{"compound": "α-PbO2-type magnesium difluoride", "method": "r2SCAN", "band gap at 300 K in r2SCAN [eV]": 6.98, "experimental value": "MgF2 (P42/mnm): band gap = 12.2 eV"}